DFT results

With the learned potential PET-OMATPES, at its own relaxed structure and not DFT's, we obtain for intermetallic Ta3Co8Zn3 (Fm-3m) a volume in a learned potential, at its own relaxed structure of 12.73 Å³ per atom, a formation energy in a learned potential, at its own relaxed structures of 0.058 eV per atom and an energy above rivals in a learned potential, at its own relaxed structures of 222 meV per atom. Calculations on PaPtPb (F-43m) with the learned potential PET-MAD, at its own relaxed structure and not DFT's yield a volume in a learned potential, at its own relaxed structure of 25.33 Å³ per atom, a formation energy in a learned potential, at its own relaxed structures of -0.710 eV per atom and an energy above rivals in a learned potential, at its own relaxed structures of 144 meV per atom. Calculations on intermetallic La2ThTl (P4/mmm) with the learned potential PET-MAD, at its own relaxed structure and not DFT's yield a volume in a learned potential, at its own relaxed structure of 31.57 Å³ per atom, a formation energy in a learned potential, at its own relaxed structures of -0.209 eV per atom and an energy above rivals in a learned potential, at its own relaxed structures of 124 meV per atom. Calculations on Ba2Ag2Bi (Immm) with the learned potential PET-MAD, at its own relaxed structure and not DFT's yield a volume in a learned potential, at its own relaxed structure of 32.49 Å³ per atom, a formation energy in a learned potential, at its own relaxed structures of -0.583 eV per atom and an energy above rivals in a learned potential, at its own relaxed structures of 117 meV per atom. Calculations on the sodium strontium lanthanum nitride NaSr4LaN2 (R-3m) with the learned potential PET-MAD, at its own relaxed structure and not DFT's yield a volume in a learned potential, at its own relaxed structure of 32.62 Å³ per atom, a formation energy in a learned potential, at its own relaxed structures of -0.581 eV per atom and an energy above rivals in a learned potential, at its own relaxed structures of 81 meV per atom. Calculations on Hf6Rh8Pt8Si7 (Fm-3m) with the learned potential PET-MAD, at its own relaxed structure and not DFT's yield a volume in a learned potential, at its own relaxed structure of 15.13 Å³ per atom, a formation energy in a learned potential, at its own relaxed structures of -1.033 eV per atom and an energy above rivals in a learned potential, at its own relaxed structures of 36 meV per atom. With the learned potential PET-MAD, at its own relaxed structure and not DFT's, we obtain for La7Ir2Sb2P4 (P-3m1) a volume in a learned potential, at its own relaxed structure of 28.05 Å³ per atom, a formation energy in a learned potential, at its own relaxed structures of -1.467 eV per atom and an energy above rivals in a learned potential, at its own relaxed structures of 47 meV per atom. Calculations on the titanium carbide Ti6C (R-3) with the learned potential PET-MAD, at its own relaxed structure and not DFT's yield a volume in a learned potential, at its own relaxed structure of 15.83 Å³ per atom, a formation energy in a learned potential, at its own relaxed structures of -0.254 eV per atom and an energy above rivals in a learned potential, at its own relaxed structures of 73 meV per atom.